Crystal; Space group; Method; Result
CoCl2; Fd-3m; r²SCAN+rVV10; "cell volume 980.6 Å³; number of formula units Z 16"
Mg2Cd2ZnSe5; Imm2; CAM-B3LYP+SOC; "cell volume 533.3 Å³; number of atoms in the cell 20"
RbCrO2; R-3m; r²SCAN+rVV10; "cell volume (hexagonal axes) 153.7 Å³; number of atoms in the cell 12; volume per atom 12.81 Å³"
BaCaSn; P4/nmm; r2SCAN; cell volume (Z = 2) 233.9 Å³
PbZnSSe; R-3m; PBEsol; "cell volume (hexagonal axes) 518.8 Å³; number of formula units Z 6"
Al4ZrC4; P-3m1; MACE-MPA-0 (machine-learned potential); cell volume (18 atoms) 215.4 Å³
Al5BO5; R3; r2SCAN; "cell volume (hexagonal axes, Z = 3) 416.5 Å³; volume per atom 12.62 Å³"
ScAlO3; R32; PBE; "cell volume (hexagonal axes) 310.1 Å³; number of formula units Z 6"
SrGe2Te3; P-3m1; r2SCAN; cell volume (Z = 1) 182.5 Å³
TaSiC2; P3m1; LDA; "cell volume 95.63 Å³; number of formula units Z 2"
Ba3MgNb2O9; P-3m1; BLYP; "cell volume 217.1 Å³; number of atoms in the cell 15; volume per atom 14.47 Å³"
CeGdO2Te; I4mm; r2SCAN; "cell volume 206.7 Å³; number of formula units Z 2"
Au6Si; R-3m; LDA; "cell volume (hexagonal axes) 345.1 Å³; number of atoms in the cell 21"
La3Cu4Zn4; Immm; r2SCAN; cell volume (22 atoms) 444.2 Å³
ZrFe6Ga6; Immm; PBE; "cell volume (Z = 2) 360.4 Å³; volume per atom 13.86 Å³"
Ra2FeRuO6; R3m; r²SCAN+U; cell volume (hexagonal axes, 30 atoms) 406.2 Å³